DFT results

InSb2Te (space group P4/mmm) / r2SCAN+rVV10 / density of states at the Fermi level: 0.48 per eV per atom
NpNa5O6 (space group C2/m), hole transport / r2SCAN + SOC (remark: The undoped crystal's own electrons and holes change the coefficient by 10 μV/K or more up to 10¹⁹ per cm³ at 900 K, and the second set's often at heavier doping and lower temperature too. Those values hang on the gap, and on giving electrons and holes the same relaxation time. r2SCAN usually makes a gap too narrow. HSE06 gives these bands a gap of 2.94 eV; The holes are so heavy that they may hop rather than move in bands, which the calculation assumes) / thermopower at 300 K for a doping level of 1e+18 cm⁻³: 813 uV/K / thermopower at 300 K for a doping level of 1e+19 cm⁻³: 614 uV/K / thermopower at 300 K for a doping level of 1e+20 cm⁻³: 416 uV/K / thermopower at 300 K for a doping level of 1e+21 cm⁻³: 216 uV/K
UKRbS4 (space group Cmcm) / r2SCAN+rVV10 shifted to the HSE06 gap / calculated offset of the absorption onset above the band gap: 0.13 eV / direct-transition absorption onset at α = 10 × 10⁴ cm⁻¹: 1.62 eV / ideal solar cell efficiency η (thickness L = 0.5 μm, direct absorption): 29.0 %
Al2AuMn (space group P4/mmm) / DFT-r2SCAN / Mn-site Vzz: 3.46 ×10²¹ V/m² / η of the EFG at Mn: 0.00 / unsigned quadrupole coupling constant (QCC) of Mn: 27.6 MHz / position of the highest-frequency peak in the manganese NQR spectrum: 8.28 MHz / Al-site Vzz: 0.28 ×10²¹ V/m² / η of the EFG at Al: 0.00
MnTiB2O6 (space group R-3) / r2SCAN+U / Mn root mean square displacement (1D RMSD) at 298 K: 0.077 Å / Ti root mean square displacement (1D RMSD) at 298 K: 0.062 Å / B root mean square displacement (1D RMSD) at 298 K: 0.068 Å / O root mean square displacement (1D RMSD) at 298 K: 0.075 Å
In10PtS10 (space group Pbam) / r2SCAN+rVV10 / E_hull: 28 meV/atom / cohesive energy (E_coh): 3.71 eV atom⁻¹ / mass per unit volume: 5.49 g/cm3 / formation energy with SOC: -0.690 eV atom⁻¹
AlZnBa6 (space group I4/mmm) / DFT-r2SCAN / d ln M/d ln V: 1.83 / incompressibility K: 12.0 GPa
MgAu2HfO4 (space group P2/c) / DFT-r2SCAN / modulus of rigidity (G): 42 GPa / elastic modulus: 115 GPa